DFT-PBE run on tungsten triselenide (space group Pm-3m) finished: cell volume V = 120.7 Å³, number of formula units Z = 1
vdW-DF run on Ge3Si (space group P-4m2) finished: volume of the unit cell = 98.49 Å³, number of formula units Z = 1, volume per atom = 24.62 Å³